Calculated properties

Cs2Sn2SeS2 (C2/m) was studied in r2SCAN+rVV10, where its electron effective mass mn* (density of states) equals 3.3 m_0, its effective DOS Nc (T = 300 K) equals 1.5e+20 per cm³, its energy of the next conduction band above the lowest one equals 0.56 eV, its effective mass (holes) equals 0.57 m_0, its valence band DOS mass equals 0.96 m_0 and its hole effective density of states (Nv) at room temperature equals 2.3e+19 per cm³.
Ag2CdI4 (I-42m) was studied in r2SCAN+rVV10, where its electron effective mass mn* (density of states) equals 0.27 m_0, its effective DOS Nc (T = 300 K) equals 3.5e+18 per cm³, its energy of the next conduction band above the lowest one equals 1.53 eV, its effective mass (holes) equals 1.0 m_0, its valence band DOS mass equals 1.8 m_0 and its hole effective density of states (Nv) at room temperature equals 6.2e+19 per cm³.
BaSn4Te5 (Immm) was studied in r2SCAN+rVV10, where its electron effective mass mn* (density of states) equals 0.67 m_0, its effective DOS Nc (T = 300 K) equals 1.4e+19 per cm³, its energy of the next conduction band above the lowest one equals 0.08 eV, its effective mass (holes) equals 0.13 m_0, its valence band DOS mass equals 0.22 m_0 and its hole effective density of states (Nv) at room temperature equals 2.6e+18 per cm³.
CsInCl2 (C2/m) was studied in r2SCAN+rVV10, where its electron effective mass mn* (density of states) equals 2.1 m_0, its effective DOS Nc (T = 300 K) equals 7.4e+19 per cm³, its energy of the next conduction band above the lowest one equals 0.34 eV, its effective mass (holes) equals 1.4 m_0, its valence band DOS mass equals 2.3 m_0 and its hole effective density of states (Nv) at room temperature equals 9e+19 per cm³.
Ba2Ti3Ir4O18 (P2_1/c) was studied in r2SCAN, where its electron effective mass mn* (density of states) equals 14 m_0, its effective DOS Nc (T = 300 K) equals 1.4e+21 per cm³, its spacing of the two lowest conduction bands in the spin channel of the CBM equals 0.00 eV, its effective mass (holes) equals 4.5 m_0, its valence band DOS mass equals 6.8 m_0 and its hole effective density of states (Nv) at room temperature equals 4.5e+20 per cm³.
Within r2SCAN, CaAg2GaF8 (P2/m) is found to have an electron effective mass mn* (density of states) of 9.8 m_0, an effective DOS Nc (T = 300 K) of 7.7e+20 per cm³, a spacing of the two lowest conduction bands in the spin channel of the CBM of 2.90 eV, an E_CBM(opposite spin) − E_CBM of 2.79 eV, an effective mass (holes) of 24 m_0 and a valence band DOS mass of 17 m_0.
benitoite-type BaTiSi3O9 was studied in r2SCAN, where its electron effective mass mn* (density of states) equals 13 m_0, its effective DOS Nc (T = 300 K) equals 1.2e+21 per cm³, its energy of the next conduction band above the lowest one equals 0.01 eV, its effective mass (holes) equals 2.7 m_0, its valence band DOS mass equals 7.1 m_0 and its hole effective density of states (Nv) at room temperature equals 4.8e+20 per cm³.
GaSnO(BO3) (Pnma) was studied in r2SCAN, where its electron effective mass mn* (density of states) equals 5.6 m_0, its effective DOS Nc (T = 300 K) equals 3.3e+20 per cm³, its energy of the next conduction band above the lowest one equals 0.00 eV, its effective mass (holes) equals 1.8 m_0, its valence band DOS mass equals 2.1 m_0 and its hole effective density of states (Nv) at room temperature equals 7.6e+19 per cm³.